Computed values

r2SCAN+U+rVV10 run on RbFeCl4 (space group No. 62) finished: total magnetization = 0.00 μB per formula unit
r2SCAN+SOC run on GdCoSi (space group P4/nmm) (remark: other calculations of this phase find no net moment) finished: magnetic moment = 7.29 μB/formula unit
r2SCAN+rVV10 run on Ta2MoTe2S4 (space group P3m1) finished: magnetic moment = 1.29 μB per formula unit
r2SCAN+rVV10 run on Zn3Sb2 (space group No. 12) finished: net magnetic moment = 0.00 μB/formula unit
PBEsol+SOC run on Gd3Ag3Si2Ge (space group P-62m) (remark: other calculations of this phase find no net moment) finished: magnetic moment = 20.97 μB/formula unit
MVS run on IrNiCu (space group No. 156) (remark: another spin order may be lower) finished: total magnetic moment = 1.43 μB/formula unit
vdW-DF run on Cu2CdHfO4 (space group No. 164) finished: total magnetic moment = 0.36 μB per formula unit
r2SCAN+rVV10 run on Mn2Ru4Al3In3 (space group No. 139) (remark: another spin order may be lower) finished: total magnetization = 7.39 μB per formula unit
rev-vdW-DF2 run on WI6 (space group No. 162) finished: magnetic moment = 0.00 μB/formula unit
r2SCAN+D3 run on C14 Laves phase TiCr2 finished: net moment per formula unit = 0.00 μB
r2SCAN meta-GGA run on TiFe2Zn (space group No. 123) (remark: doubtful) finished: magnetic moment per formula unit = 3.08 μB
r2SCAN meta-GGA run on FeRhO4 (space group Imm2) (remark: another spin order may be lower) finished: magnetic moment per formula unit = 0.81 μB